Calculated properties

1. AlNi4Y2Si3 [P-4m2]: DFT-PBEsol volume of the conventional unit cell 147.6 Å³, number of formula units Z 1
2. TiAuAgLi2S4 [I222]: r2SCAN+D3(BJ) volume of the conventional unit cell (18 atoms) 360.6 Å³
3. Li2O (lithium oxide) [P42/mnm]: DFT-PBEsol volume of the conventional unit cell (6 atoms) 56.36 Å³, volume per atom 9.394 Å³
4. CdScMgSr [P4mm]: SevenNet-l3i5 (machine-learned potential) volume of the conventional unit cell (Z = 1) 113.8 Å³